| Formula | Space group | Functional | D(E) averaged from about 0.2 eV below to about 0.2 eV above E_F [states/eV per atom] |
|---|---|---|---|
| Ta3In3Al2 | P-62m | r²SCAN | 0.455 |
| SbSc4SnTe2 | P2/m | r2SCAN+D3(BJ)-ATM+SOC | 0.329 |